According to hybrid DFT (HSE06), tetragonal HfCuN₂ [I4₁/amd, #141] has a volume of the conventional unit cell of 183.0 Å³ and a number of atoms in the cell of 16.
According to DFT (PBEsol), orthorhombic gallium niobate (GaNbO₄) [Cmmm, #65] has a volume of the conventional unit cell (Z = 2) of 130.7 Å³.
According to DFT (r2SCAN), AlB3C3 [Pnma] has a volume of the conventional unit cell (Z = 4) of 274.4 Å³.
At the DFT (r2SCAN) level, orthorhombic potassium calcium iodide (KCaI₃) [Cmcm, #63] shows a volume of the conventional unit cell (Z = 4) of 813.8 Å³.